When Zr5Ta (space group P-62m) is calculated with WC, the density of states N(E) averaged over approximately E_F ± 0.2 eV is 1.400 states/eV per atom.
When rhombohedral WCoF6 (space group R-3) is calculated with LDA, the density of states N(E) averaged over approximately E_F ± 0.2 eV is 0.760 states/eV per atom, the spin polarization around the Fermi energy is -100 % and the maximum local spin moment is 2.315 Bohr magnetons.
We ran r2SCAN on a (0001) film of Ni2Sn3 (about 11 Å thick, with Au for the outermost Ni) and found that its density of states N(E) averaged over approximately E_F ± 0.2 eV is 0.567 states/eV per atom.
When orthorhombic InPt2Al (space group Cmcm) (on the lattice of MgPt2In) is calculated with r2SCAN, the density of states N(E) averaged over approximately E_F ± 0.2 eV is 0.355 states/eV per atom.
We ran HSE06 on TaTiCN (space group Pmn21) and found that its density of states N(E) averaged over approximately E_F ± 0.2 eV is 0.202 states/eV per atom.
When tetragonal Al4NP2Bi (space group P-4m2) (on the lattice of Al4NP2Sb) is calculated with LDA, the density of states N(E) averaged over approximately E_F ± 0.2 eV is 0.122 states/eV per atom.
We ran r2SCAN-L on tetragonal Ga6AuLa (space group P4/mmm) and found that its density of states N(E) averaged over approximately E_F ± 0.2 eV is 0.273 states/eV per atom.
We ran r2SCAN on trigonal MoV2O6 (space group P-31m) (on the lattice of Ta2MoO6) (remark: doubtful: the average over energy may be far from the value at the Fermi level itself, and can even change the other way) and found that its density of states N(E) averaged over approximately E_F ± 0.2 eV is 0.359 states/eV per atom.
When tetragonal Zr2Hf2CN3 (space group P4/mmm) (on the lattice of Hf2Nb2CN3) is calculated with HSE06, the density of states N(E) averaged over approximately E_F ± 0.2 eV is 0.212 states/eV per atom.
We ran LDA (VWN) on Co2PdPt5 (space group I4/mmm) (+2.4% uniaxial strain along [001], other dimensions held) and found that its density of states N(E) averaged over approximately E_F ± 0.2 eV is 1.548 states/eV per atom, its spin polarization around the Fermi energy is -48.31 % and its maximum local spin moment is 1.973 Bohr magnetons.
When trigonal V2HfS4Se2 (space group P-3m1) is calculated with r2SCAN+rVV10, the density of states N(E) averaged over approximately E_F ± 0.2 eV is 0.339 states/eV per atom, the spin polarization around the Fermi energy is 85.09 %, the Voigt–Reuss–Hill shear modulus is 13.16 GPa, the modulus of elasticity (Hill average) is 35.26 GPa, the elastic modulus C11 is 88.36 GPa and the elastic modulus C12 is 65.01 GPa.
When hexagonal GaHf2N (space group P63/mmc) is calculated with BLYP, the density of states N(E) averaged over approximately E_F ± 0.2 eV is 0.295 states/eV per atom.
We ran SG4 on the (110) surface of HgTl (space group Pm-3m) (5.3 Å film) and found that its density of states N(E) averaged over approximately E_F ± 0.2 eV is 0.534 states/eV per atom.
We ran r2SCAN on tetragonal Pd2Ni3Rh (space group P4/mmm) (on the lattice of RhPt3Pd2) and found that its density of states N(E) averaged over approximately E_F ± 0.2 eV is 1.143 states/eV per atom, its spin polarization around the Fermi energy is -70.29 % and its maximum local spin moment is 1.106 Bohr magnetons.
When tetragonal CuAuSrSi2 (space group I-4m2) is calculated with optB88-vdW, the density of states N(E) averaged over approximately E_F ± 0.2 eV is 0.317 states/eV per atom.
We ran r2SCAN+D3(BJ) on CrB-type vanadium monoboride (+2.4% biaxial strain in the (100) plane, other dimensions held) and found that its density of states N(E) averaged over approximately E_F ± 0.2 eV is 0.308 states/eV per atom, its Fermi velocity averaged over the Fermi surface is 4.034 10⁵ m/s, its E_strained − E_unstrained is 22.87 meV per atom and its half-trace of the in-plane stress tensor (compression negative) is 16.39 GPa.